At the r2SCAN level, UPt2Ga in Pnma, No. 62 (remark: the magnetic order is undecided) shows a net magnetic moment of 0.62 μB per atom. According to PBEsol, RhCo7 in P-6m2 has a net magnetic moment of 1.51 μB per atom. According to r2SCAN, PZT 80/20 (Pb5Zr4TiO15) in Cm, No. 8 has a net magnetic moment of 0.00 μB per atom. According to r2SCAN, MgFe3O5 in Cmcm, No. 63 (remark: not the ground state) has a net magnetic moment of 1.56 μB per atom.